Calculated properties

At the DFT-r2SCAN level, Ga6Ge5 in R-3c, #167 shows a heat of formation of 0.07 eV/atom. At the r2SCAN+rVV10 level, Ba4PbSe5 in I4, #79 shows a heat of formation of -2.04 eV/atom.